First-principles data

Ag2PtF8 (space group C2/m) was studied in r²SCAN, where its avg. Bader vol. (Ag) equals 15.6 Å3, its avg. Bader vol. (Pt) equals 12.0 Å3 and its avg. Bader vol. (F) equals 13.5 Å3. Within r²SCAN, ordered Hf0.25Ti0.75 (space group Pmmn) is found to have an EFG Vzz (Hf) of 10.7 ×10²¹ V/m², an EFG asymmetry parameter η at the Hf site of 0.07, a Hf quadrupolar coupling magnitude of 869 MHz and a highest zero-field quadrupole resonance frequency of the Hf nuclei of 186 MHz. A (31-1) slab of Ba4ErRu3O12 (space group Cm) (top layer a half-occupied layer of O, then Ba4ErRu3O4, from the bulk band edges) was studied in r²SCAN (remark: 4f levels left out), where its VBM depth below vacuum equals 4.86 eV. Within r2SCAN+rVV10, C7H14Cl2N4O2Zn (space group P-1) is found to have an effective mass of holes at 15° to the bc-plane normal of 24 mₑ, an effective mass of holes at an angle of 12° to [011] of 38 mₑ and an effective mass of holes at an angle of 23° to [01−1] of 41 mₑ. Within r²SCAN, ordered In0.2Ga0.8P (space group R3m) (-1% [0001] uniaxial strain) (remark: without LO-TO splitting) is found to have a highest-frequency Γ mode without LO–TO splitting of 394 cm-1. Hole carriers in ScAs3O9 (space group Cc) was studied in r2SCAN + SOC (remark: The holes are so heavy that they may hop rather than move in bands, which the calculation assumes), where its 900 K Seebeck coefficient when doped to 1e+18 carriers per cubic centimeter equals 796 μV K⁻¹, its 900 K Seebeck coefficient when doped to 1e+19 carriers per cubic centimeter equals 597 μV K⁻¹, its 900 K Seebeck coefficient when doped to 1e+20 carriers per cubic centimeter equals 399 μV K⁻¹ and its 900 K Seebeck coefficient when doped to 1e+21 carriers per cubic centimeter equals 198 μV K⁻¹. Within r²SCAN, ScHfSi4 (space group Amm2) is found to have a R at λ = 450 nm of 50 %, a R at λ = 550 nm of 55 %, a R at λ = 633 nm of 55 % and a R at λ = 650 nm of 55 %. LaPdCuSi2 (space group I-4m2) was studied in r²SCAN, where its ε2^inter(3 eV) equals 11 and its ε2^inter(5 eV) equals 8.7. CdZn4S2Se3 (space group Imm2) ((100) plane strained biaxially by -2%) was studied in Stillinger-Weber (force field), where its average volume per atom equals 22.1 Å³/atom. Within optB88-vdW, a substitutional Cr impurity at the Ge site (Cr_{Ge}) in MgAgAs-type TiPtGe (site fraction 1/8) is found to have a total magnetization of the cell of 2 Bohr magnetons and a maximum spin magnetic moment on a single atom of 2.773 Bohr magnetons. LaIn3(BO3)4 (space group R32) was studied in r²SCAN, where its formation energy from the elements equals -2.53 eV per atom. ZrIn (space group Cmcm) was studied in GGA-PBEsol, where its bulk modulus equals 103 GPa. Zn2AlCr3Se8 (space group R-3m) (absolute temperature 300 K) was studied in r²SCAN, where its phonon frequency at 50% of cumulative κ_lat (grain size 100 nm) equals 67 cm-1 and its phonon frequency at 90% of cumulative κ_lat (grain size 100 nm) equals 141 cm-1. Within r2SCAN+D3(BJ), Se4O9 (space group R-3) (-3% biaxial strain in the (0001) plane, other dimensions held) is found to have a lowest optical phonon frequency at Γ (imaginary shown as negative) of 80.32 cm-1. Within r2SCAN+rVV10 with HSE06 band edges, a substitutional F impurity at the S site (F_{S}) in K2Au2SnS4 (space group P-1) (Wyckoff 2i, x = 0.21, y = 0.5, z = 0.26, growth conditions giving the defect its lowest formation energy) is found to have a defect formation energy at the valence band maximum (q = +1) of 0.23 eV, a defect formation energy at the valence band maximum (q = 0) of 1.96 eV and a defect formation energy at the valence band maximum (q = -1) of 3.23 eV. weberite-type Ag2MgFeF7 was studied in r2SCAN+U and HSE06, where its frequency of the strongest IR mode equals 509 cm-1, its maximum IR mode intensity equals 538 km/mol, its total infrared absorption intensity equals 2964 km/mol and its maximum polar LO phonon wavenumber equals 601 cm-1. gallium orthovanadate (space group I-4) was studied in GGA-PBEsol, where its shear modulus (VRH average) equals 8.47 GPa, its E_Hill equals 19.23 GPa, its C11 equals 31.27 GPa, its C12 equals -15.83 GPa and its C13 equals 5.66 GPa. Within MACE-MPA-0 (machine-learned potential), InGa2Al3Sb6 (space group P3m1) (at 4 GPa) (remark: without LO-TO splitting) is found to have a highest-frequency Γ mode without LO–TO splitting of 318 cm-1. Within r²SCAN, BaY2Si2S8 (space group Cc) is found to have an elastic constant C46 of 4.2 GPa. Within r²SCAN, ZrIrPb (space group P-62m) is found to have a density ρ of 13.52 g cm⁻³, an average nearest-neighbor distance of 2.816 Å, a unit cell dimension a of 7.462 Å, a lattice constant c of 3.751 Å and an average of the 4 shortest interatomic distances from the Pb site of 2.753 Å. Within r²SCAN, TiSi on InAlP2(001) is found to have an interfacial energy per unit area (γ_int) of 0.54 J m⁻². Within r²SCAN, AuLi4 (space group I4/m) is found to have a computed electronic band gap of 0.00 eV. Sr2Mg3O5 (space group Immm) (+0.8% [001] uniaxial strain) was studied in rigid-ion Morse (force field), where its lowest optical phonon frequency at Γ (imaginary shown as negative) equals 61.38 cm-1. A (0001) slab of palladium(II) metaarsenate (space group P-31m) was studied in r²SCAN, where its VBM depth below vacuum equals 5.94 eV. Within r2SCAN+rVV10, Cs2Hg3I8 (space group Cm) is found to have a computed electronic band gap of 2.03 eV. Rb3In(OH)6 (space group R-3c) was studied in r²SCAN, where its computed electronic band gap equals 3.82 eV. Within r2SCAN with HSE06 band edges, a substitutional O impurity at the P site (O_{P}) in Cd2GeP4 (space group Pnma) (Wyckoff 4c, x = 0.1, y = 0.25, z = 0.96) is found to have a N_unpaired (q = +1) of 0.00, a N_unpaired (q = 0) of 1 and a N_unpaired (q = -1) of 0.00. Within r²SCAN, chalcopyrite AIS (space group I-42d) (remark: signs depend on the cell's orientation) is found to have a Pockels coefficient r41 of -3.50 pm/V and a Pockels coefficient r63 of -3.49 pm/V. the cubic copper(I) iodide (111)A/Ag2BaSnS4(100) interface was studied in r2SCAN+rVV10, where its interfacial work of separation equals 0.692 J m⁻², its closest atomic contact across the interface equals 2.19 Å and its interface dipole Δ equals 0.707 eV. Within r²SCAN, LaCo6Si6 (space group P6/mmm) is found to have a Si 3p electron count per atom (filled states) of 2.8 and a Si 3p-band center vs. EF (occupied states) of -4.24 eV. The (001) surface of Fe4Pt3Pd2 (space group C2/m) (7.7 Å film) was studied in SevenNet-l3i5 (machine-learned potential), where its surface energy γ equals 1.91 J m⁻². Within HSE06+BSE, yttrium sulfide fluoride (space group Pnma) ((001) plane strained biaxially by -1%) is found to have a binding energy of the lowest zero-momentum exciton of 0.702 eV, a photon energy of the first optically allowed exciton resonance of 3.752 eV and a n(589 nm) with excitonic effects of 2.338.